rhombohedral Zr2PTe2 (R-3m) was studied in r²SCAN+rVV10, where its solar-weighted absorptance of a planar surface equals 57 %, its localised surface plasmon Q factor (−ε_1/ε_2) for 633 nm light equals 0.00 and its 633 nm reflectivity equals 39 %.
tetragonal NbMo3 (P4/mmm) was studied in PET-OMat-S (machine-learned potential), where its atomic volume equals 16.3 Å³ per atom.
Within Boltzmann equation in r²SCAN, Li4ScF7 (F-43m) is found to have a wave-like tunneling fraction of the lattice thermal conductivity at room temperature from the Boltzmann transport equation with r2SCAN of 7 %, an orientationally averaged κ_lat at room temperature from r2SCAN of 9.2 W/mK, a max/min LTC anisotropy at room temperature (DFT-r2SCAN + BTE) of 1.00, a smallest principal value of the lattice thermal conductivity tensor at room temperature from the Boltzmann transport equation with r²SCAN of 9.20 W/mK and a mean fractional phonon linewidth ⟨Γ/ω⟩ at room temperature from r²SCAN of 1.8 %.
Within HSE06 with spin-orbit coupling, rhombohedral GaGeS (R-3m) is found to have a calculated band gap of 0.67 eV.
Within r2SCAN, hexagonal ZrMo3P4 (P-6m2) is found to have a crystal density of 6.79 g/cc, a cohesive energy per atom of 5.38 eV per atom and a D(E_F) of 0.364 per eV per atom.
Within LDA, tetragonal ZrInN2 (P4/mmm) (m/n superlattice, m = 1, n = 1) is found to have an electronic density of states near the Fermi level (within about 0.4 eV) of 0.275 states/eV per atom.
Within r²SCAN+U, monoclinic Ba2Co2O5 (Cm) is found to have a crystal density of 5.83 g/cc.
Within HSE06, rhombohedral LiAgNb2O6 (R-3) is found to have a calculated band gap of 4.16 eV.
Within r2SCAN, monoclinic Ca2FeReO6 (P21/c) is found to have a crystal density of 6.06 g/cc and a cohesive energy per atom of 5.72 eV per atom.
Within r2SCAN, tetragonal LaPdSb2 (P4/nmm) is found to have an intrinsic resistivity at 300 K of 104.6 μΩ-cm.
Within r2SCAN, Cs2Pd3Tl4In (R-3m) is found to have a calculated band gap of 0.00 eV.
PbVO3Br (Pca21) was studied in HSE06, where its calculated band gap equals 2.25 eV.
Within LDA, tetragonal MgPbSe2 (P4/mmm) is found to have an electronic density of states near the Fermi level (within about 0.4 eV) of 0.057 states/eV per atom and a mixing enthalpy with respect to Fm-3m PbSe and Fm-3m MgSe of 123.4 meV atom⁻¹.
CsTm(SO4)2 (P-3m1) was studied in r2SCAN (remark: 4f moments left out), where its net spin moment equals 0.00 μB/atom.
Within r2SCAN, trigonal Sc3N2S (P-3m1) is found to have a formation energy from the elements of -2.13 eV per atom.
orthorhombic KAg2TaS4 (Ama2) was studied in r²SCAN+rVV10, where its net spin moment equals 0.00 μB/atom.
Within r2SCAN, tetragonal Mg2NiRh5B2 (P4/mbm) is found to have a crystal density of 8.58 g/cc, a decomposition energy (negative if stable) of -32 meV atom⁻¹, a cohesive energy per atom of 5.26 eV per atom and a D(E_F) of 0.38 per eV per atom.
ceria (CeO2) (Fm-3m) (biaxially strained by +2% in the (001) plane, cell otherwise fixed) was studied in PBEsol, where its min. optical phonon freq. at Γ (imag. as negative) equals 246.2 1/cm.
Within PET-OMAD-S+D3(BJ) (machine-learned potential), trigonal ordered CdSe0.5Te0.5 (P3m1) is found to have a formation energy from the elements of -0.36 eV per atom.
Within r2SCAN, tetragonal LaCuBiSb (P4/nmm) is found to have a shear modulus of elasticity of 29 GPa and a Young modulus of 76 GPa.
Within PBEsol, rhombohedral ordered Cd0.25Zn0.75S0.75Se0.25 (R3m) (under biaxial strain of +1% in the (0001) plane) is found to have a static k value of 9.9.
CsBi2ClF6 (Cmcm) was studied in HSE06, where its calculated band gap equals 5.90 eV.
The (010) surface of MoPt2 (Immm) (3.9 Å film) was studied in PBEsol, where its calculated band gap equals 0.00 eV.
Within HSE06, monoclinic PdPtGe2Se2 (P21) is found to have a calculated E_g^dir of 1.05 eV.
Within HSE06, tetragonal LuBi2O4Cl (P4/mmm) is found to have a static k value of 24.6.
Within r2SCAN, hexagonal CsHf3TlBi4 (P6/mmm) (spin polarization neglected) is found to have a crystal density of 9.15 g/cc, a cohesive energy per atom of 3.65 eV per atom and a D(E_F) of 1.14 per eV per atom.
Within PBE, Ir2CuSn (Fm-3m) is found to have a formation energy from the elements of 0.01 eV per atom.
Within PBE+rVV10L, a sheet of SnPtSe4 (C2/m) (1 layer) (remark: doubtful: it includes the strain energy of another functional's geometry) is found to have a cleavage energy of 0.23 J m⁻².
Within LDA, a sheet of GeBi2S2Te2 (R3m) (2 layers) is found to have a cleavage energy of 0.32 J m⁻².
tetragonal Li4SeO5 (I4) was studied in r2SCAN, where its crystal density equals 3.52 g/cc, its decomposition energy (negative if stable) equals 30 meV atom⁻¹ and its cohesive energy per atom equals 4.01 eV per atom.
SrCuGe3 (I4mm) was studied in PBEsol, where its crystal density equals 6.28 g/cc and its D(E_F) equals 0.24 per eV per atom.
orthorhombic ordered PtSn0.5Si0.5 (Pmn21) was studied in r2SCAN, where its crystal density equals 12.91 g/cc, its decomposition energy (negative if stable) equals 56 meV atom⁻¹, its cohesive energy per atom equals 5.42 eV per atom and its D(E_F) equals 0.26 per eV per atom.